Simulation summary

AM05 predicts that Ru3Nb3CN5 (P4mm) has a magnetic moment of 0.00 μB/formula unit.
r²SCAN+rVV10 gives Mn$_{2}$Ti$_{3}$AlS$_{8}$ (R$\bar{3}$m, #166) (remark: another spin order may be lower) a net magnetic moment of 7.00 μB/formula unit.